Computed values

When S on O's site in C4H4CaO6 (C2/c) (site 8f at 0.1 0.46 0.8, in equilibrium with the phases into which the crystal would decompose) is calculated with r2SCAN+rVV10 with HSE06 band edges, the formation energy with Fermi level in mid gap is 1.25 eV.